Simulation summary

Task: estimate the r²SCAN+SOC result for p-type conduction in triclinic C2H9NO6P2 (P-1).
Answer: maximum S²σ/τ at 300 K 8.2 ×10¹⁰ W/(m K² s), maximum S²σ/τ at 600 K 12 ×10¹⁰ W/(m K² s) and maximum S²σ/τ at 900 K 13 ×10¹⁰ W/(m K² s)

Task: estimate the r2SCAN result for NiRhAs (P4/nmm).
Answer: DOS(EF) 0.14 per eV per atom

Task: estimate the SCAN result for tetragonal Cd2GeTe4 (I-4) (remark: doubtful: it includes the strain energy of another functional's geometry).
Answer: enthalpy of formation -0.3 eV/atom

Q: What does r²SCAN+U give for tetragonal Sr2MnO3Cl (P4/nmm)?
A: The principal EFG component Vzz at the Mn site is -3.86 ×10²¹ V/m², the EFG asymmetry parameter η at the Mn site is 0.00, the magnitude of CQ(Mn) is 30.8 MHz, the maximum manganese nuclear quadrupole resonance (NQR) frequency is 9.25 MHz, the principal EFG component Vzz at the Cl site is 0.24 ×10²¹ V/m² and the EFG asymmetry parameter η at the Cl site is 0.00.

Task: estimate the r2SCAN result for Ir2VGa (I4/mmm).
Answer: number of 5d electrons per iridium atom in filled states 8.0, centre of gravity of the occupied Ir 5d states with respect to the Fermi energy -3.45 eV, number of 3d electrons per vanadium atom in filled states 3.8, centre of gravity of the occupied V 3d states with respect to the Fermi energy -2.69 eV, number of 4s electrons per gallium atom in filled states 1.2 and centre of gravity of the occupied Ga 4s states with respect to the Fermi energy -8.09 eV

Task: estimate the r2SCAN result for tetragonal Ba2Ag3AuGa4 (P-4m2).
Answer: Ba 5d PDOS at EF (states/eV/Ba atom) 0.68, Ag 4d PDOS at EF (states/eV/Ag atom) 0.073, Au 5d PDOS at EF (states/eV/Au atom) 0.11, Ga 4s PDOS at EF (states/eV/Ga atom) 0.049 and Ga 4p PDOS at EF (states/eV/Ga atom) 0.85

Q: What does r2SCAN give for orthorhombic MgVO3 (Cmcm) (under uniaxial strain of -3% in the [001] direction, other dimensions fixed)?
A: The lowest optical-branch frequency at the BZ center (negative for an imaginary mode) is 82.31 cm^-1.

Q: What does r2SCAN give for cubic CrAsTe (P2_13)?
A: The depth of the opposite-spin VBM below the overall VBM is 0.17 eV and the fully spin-polarised energy range at the bottom of the conduction band is 0.49 eV.

Q: What does r²SCAN with HSE06 band edges give for Co_Li in monoclinic Li5TaO5 (C2/m) (4i site at (0.29, 0, 0.15), under the growth conditions most favorable for the defect)?
A: The formation energy for EF in the middle of the band gap is 0.73 eV.

Task: estimate the vdW-DF3-opt2 result for monoclinic ordered PtSi0.5Ge1.5 (Pm).
Answer: computed bandgap energy 0.0 eV

Q: What does r2SCAN give for NaLiS (Pnma)?
A: The a-axis hole mass mh,a is 0.83 m0, the c-axis hole effective mass is 2.2 m0 and the m*h,b is 3.5 m0.

Q: What does PET-OMat-S (machine-learned potential) give for rhombohedral ordered In0.2Ga0.8As0.2Sb0.8 (R3m)?
A: The lowest optical-branch frequency at the BZ center (negative for an imaginary mode) is 28.71 cm^-1.

Q: What does r²SCAN+rVV10 give for C5H11NO2 (Pnma)?
A: The number of 2p electrons per carbon atom in filled states is 2.8, the DOS-weighted average of E − E_VBM over occupied C 2p states is -5.08 eV, the number of 1s electrons per hydrogen atom in filled states is 0.6, the DOS-weighted average of E − E_VBM over occupied H 1s states is -5.16 eV, the number of 2p electrons per oxygen atom in filled states is 4.7 and the DOS-weighted average of E − E_VBM over occupied O 2p states is -2.13 eV.

Task: estimate the HSE06+SOC result for p-type conduction in monoclinic Ba6Te5Se (C2/m).
Answer: maximum S²σ/τ at 300 K 6.7 ×10¹⁰ W/(m K² s), maximum S²σ/τ at 600 K 20 ×10¹⁰ W/(m K² s) and maximum S²σ/τ at 900 K 33 ×10¹⁰ W/(m K² s)

Q: What does HSEsol give for tetragonal B7N4As3 (I-4m2)?
A: The computed minimum direct band gap is 0.753 eV.

Task: estimate the r²SCAN+rVV10 result for SrCaMgAsP (Cmc21) (at 600 K).
Answer: frequency at which the normalised accumulated lattice thermal conductivity for 100 nm crystallites reaches 50% 59 cm^-1 and frequency at which the normalised accumulated lattice thermal conductivity for 100 nm crystallites reaches 90% 180 cm^-1

Task: estimate the r2SCAN result for orthorhombic VCrRu (Amm2).
Answer: logarithmic volume derivative of the magnetic moment 3.32 and bulk modulus of elasticity 188 GPa

Task: estimate the r²SCAN+U result for MgV4O8 (Pm).
Answer: depth of the opposite-spin VBM below the overall VBM 2.38 eV and fully spin-polarised energy range at the bottom of the conduction band 1.09 eV

Q: What does PBEsol give for rhombohedral Mg3B4O (R-3m)?
A: The logarithmic average phonon frequency ω_log is 61.1 meV, the London penetration depth λL in the clean limit is 50 nm, the coherence length ξ of the defect-free superconductor is 61 nm, the relative spread of the superconducting gap Δk across the Fermi surface is 156 % and the λep⟨(ħω)²⟩ is 2711 meV².

Task: estimate the vdW-DF2 result for v_Ni^{×} (site 4 of 7) in triclinic V2Ni13 (P-1) (30-atom host supercell).
Answer: average DOS within approximately ±0.4 eV of the Fermi level 1.260 states/eV per atom

Task: estimate the PBE0 result for the Zr_Hf-Sr_Hf complex in orthorhombic HfO2 (Pca2_1) (remark: the host may rearrange around Sr_Hf–Zr_Hf(+2); the host may rearrange around Sr_Hf–Zr_Hf(+1)).
Answer: (+2/+1) thermodynamic transition level above the valence band edge 0.94 eV

Q: What does r2SCAN give for orthorhombic Ti2Nb2VB6 (Cmmm)?
A: The free-carrier plasma frequency is 3.21 eV, the Fermi-surface rms average of vF is 4.36 ×10⁵ m/s, the ρ0λ product is 22.5 ×10⁻¹⁶ Ω m², the lowest plasma frequency ωp is 2.54 eV, the maximum plasma frequency is 3.66 eV and the ρλ product along the best axis is 17.9 ×10⁻¹⁶ Ω m².

Q: What does r2SCAN give for the orthorhombic Sr2BeP2(011) surface (Cmc2_1)?
A: The γ_surf is 0.8 J/m².

Q: What does r²SCAN+rVV10 give for a-Ge40Se23Te37 (remark: a learned potential made the glass; this method failed its lab check; its conductivities tend to be low)?
A: The κAF(600 K) is 0.153 W/(m K).

Q: What does r²SCAN+rVV10 with HSE06 band edges give for a vertical BiOBr/WSi2N4 heterostructure of monolayers (remark: this method failed a lab check: barrier for holes)?
A: The hole barrier from WSi2N4 into BiOBr is 2.280 eV.

Q: What does r2SCAN give for orthorhombic YFeNi (Imma) (remark: metallic, and in good metals electrons carry most of the heat)?
A: The Pugh ratio (K/G) is 2.19, the speed of sound (longitudinal) is 4.86 km/s, the vt is 2.59 km/s, the average elastic wave velocity vm is 2.89 km/s, the T_Debye is 341 K and the minimum lattice thermal conductivity is 0.88 W/(m K).

Task: estimate the r2SCAN result for triclinic MgTaF6 (P-1).
Answer: net magnetization 0.10 T

Task: estimate the r2SCAN result for tetragonal Sr2PdPt3Al4 (P-4m2).
Answer: DOS(EF) 0.47 per eV per atom

Q: What does r2SCAN give for monoclinic CrRh3Ir2 (P2_1/m)?
A: The DOS(EF) is 0.94 per eV per atom.

Q: What does r²SCAN+U give for the (10-1) surface of Sr2VO(PO4)2 (Cc) (ending in 2 O over 2 O and Sr2VOP2, from the bulk band edges)?
A: The surface electron affinity χ is 4.3 eV.

Q: What does HSE06 give for triclinic Ag16Cd7MoSi8O32 (P1)?
A: The computed bandgap energy is 0.8 eV.

Task: estimate the r2SCAN result for TaTiFe4 (F-43m) (on the lattice of HfTiFe4) (remark: doubtful).
Answer: lowest optical-branch frequency at the BZ center (negative for an imaginary mode) 125.2 cm^-1